Calculated properties

[HSE06 with spin–orbit coupling] SrCuSb [P6_3/mmc]: minimum electron effective mass m*e,min over all directions = 0.65 m_0, maximum electron effective mass m*e,max over all directions = 1.1 m_0, n-type DOS effective mass = 2.6 m_0, CB effective density of states at 300 K = 1.1e+20 cm^-3, effective mass of a hole (m*h) = 0.13 m_0, smallest principal hole effective mass = 0.096 m_0
[HSE06 with spin–orbit coupling] AgHg2InTe4 [I-42m]: minimum electron effective mass m*e,min over all directions = 0.035 m_0, maximum electron effective mass m*e,max over all directions = 0.036 m_0, n-type DOS effective mass = 0.029 m_0, CB effective density of states at 300 K = 1.2e+17 cm^-3, effective mass of a hole (m*h) = 0.47 m_0, smallest principal hole effective mass = 0.46 m_0
[HSE06] orthorhombic perovskite CaCoO3: minimum electron effective mass m*e,min over all directions = 0.36 m_0, maximum electron effective mass m*e,max over all directions = 1.8 m_0, n-type DOS effective mass = 0.77 m_0, CB effective density of states at 300 K = 1.7e+19 cm^-3, effective mass of a hole (m*h) = 1.5 m_0, smallest principal hole effective mass = 1.0 m_0
[HSE06 with spin–orbit coupling] rhombohedral Bi2Se3 [R-3m]: minimum electron effective mass m*e,min over all directions = 0.069 m_0, maximum electron effective mass m*e,max over all directions = 0.27 m_0, n-type DOS effective mass = 0.083 m_0, CB effective density of states at 300 K = 6e+17 cm^-3, effective mass of a hole (m*h) = 0.18 m_0, smallest principal hole effective mass = 0.15 m_0 [observed: electron mass = 0.16 m_e (density-of-states, from transport, extrapolated to band edge), hole mass = 0.125 m_e]